crystal, space group, case, functional, result
cubic Ti3Sn, "Pm-3m, cubic", under biaxial strain of +1.6% in the (001) plane, WC, computed band gap 0.00 eV
NaLiHSiB3O8, P21/c, -, RPBE, elastic constant C33 114 GPa; elastic constant C44 26.7 GPa; elastic constant C66 25.5 GPa
V3O4F2, Pc, -, r²SCAN+U, electron mass (at 11° from the normal to the bc plane) 1.7 m_e; electron mass (along b) 2.5 m_e; electron mass (at 11° from c) 5.9 m_e
monoclinic La2C2Se, "C2/c, monoclinic", -, HSE06, density 5.83 g/cm³; energy above competing phases -48 meV/atom